According to r²SCAN, monoclinic Ce₆O₅N (C2/m) has an energy above hull of 0.0 meV/atom, a cohesive energy of 6.45 eV/atom, a states at Fermi level of 0.48 per eV per atom, an unenhanced Sommerfeld coefficient of 13.4 mJ/(mol K²) and a density of 8.13 g/cm³.
According to r²SCAN, tetragonal Ba₂IrPt₃Ge₄ (P4̄m2) has an energy above hull of 71 meV/atom, a cohesive energy of 5.12 eV/atom, a states at Fermi level of 0.50 per eV per atom, an unenhanced Sommerfeld coefficient of 11.8 mJ/(mol K²), a density of 10.79 g/cm³ and a formation energy with spin-orbit coupling of -0.724 eV/atom.
At the r2SCAN+U level, triclinic Ni₃Mn₂Cr(PO₄)₆ (P1) shows an energy above hull of 126 meV/atom, a states at Fermi level of 0.12 per eV per atom, an unenhanced Sommerfeld coefficient of 10.1 mJ/(mol K²) and a density of 3.59 g/cm³.
At the r²SCAN level, rhombohedral SrW₆S₈ (R3̄) shows an energy above hull of 131 meV/atom, a cohesive energy of 5.71 eV/atom, a states at Fermi level of 0.60 per eV per atom, an unenhanced Sommerfeld coefficient of 21.3 mJ/(mol K²), a density of 8.32 g/cm³ and a formation energy with spin-orbit coupling of -0.811 eV/atom.
According to r²SCAN, U4Ru7As6 (Im-3m) has an energy above hull of 0.0 meV/atom, a cohesive energy of 5.61 eV/atom, a states at Fermi level of 0.45 per eV per atom, an unenhanced Sommerfeld coefficient of 18.0 mJ/(mol K²), a density of 12.04 g/cm³ and a formation energy with spin-orbit coupling of -0.734 eV/atom.
At the r²SCAN level, orthorhombic Mn₃PdP₂ (Pmc2₁) shows an energy above hull of 0.0 meV/atom, a cohesive energy of 4.01 eV/atom, a states at Fermi level of 0.10 per eV per atom, an unenhanced Sommerfeld coefficient of 1.44 mJ/(mol K²) and a density of 6.51 g/cm³.
According to r2SCAN+rVV10, monoclinic La₈Bi₃As₃ (C2) has an energy above hull of 53 meV/atom, a cohesive energy of 4.94 eV/atom, a states at Fermi level of 0.80 per eV per atom, an unenhanced Sommerfeld coefficient of 26.3 mJ/(mol K²), a density of 7.56 g/cm³ and a formation energy with spin-orbit coupling of -1.310 eV/atom.
At the r²SCAN level, hexagonal Hf₃Zr₃AlSb₂ (P6̄2m) shows an energy above hull of 95 meV/atom, a cohesive energy of 5.53 eV/atom, a states at Fermi level of 0.27 per eV per atom, an unenhanced Sommerfeld coefficient of 5.67 mJ/(mol K²), a density of 9.12 g/cm³ and a formation energy with spin-orbit coupling of -0.546 eV/atom.
According to r2SCAN+rVV10, rhombohedral Hf₃VTe₈ (R3̄m) has an energy above hull of 52 meV/atom, a cohesive energy of 4.57 eV/atom, a states at Fermi level of 0.38 per eV per atom, an unenhanced Sommerfeld coefficient of 10.8 mJ/(mol K²), a density of 7.29 g/cm³ and a formation energy with spin-orbit coupling of -0.822 eV/atom.
At the r²SCAN level, tetragonal BaCu₅AgP₂ (P4/mmm) shows an energy above hull of 17 meV/atom, a cohesive energy of 3.83 eV/atom, a states at Fermi level of 0.21 per eV per atom, an unenhanced Sommerfeld coefficient of 4.41 mJ/(mol K²) and a density of 6.88 g/cm³.
At the r²SCAN level, tetragonal BaIn₂Al₂ (I4/mmm) shows an energy above hull of 7 meV/atom, a cohesive energy of 3.19 eV/atom, a states at Fermi level of 0.20 per eV per atom, an unenhanced Sommerfeld coefficient of 2.35 mJ/(mol K²) and a density of 5.25 g/cm³.
At the r²SCAN level, trigonal Mg₃Cu₈In (P3m1) shows an energy above hull of 3 meV/atom, a cohesive energy of 3.34 eV/atom, a states at Fermi level of 0.36 per eV per atom, an unenhanced Sommerfeld coefficient of 10.3 mJ/(mol K²) and a density of 6.83 g/cm³.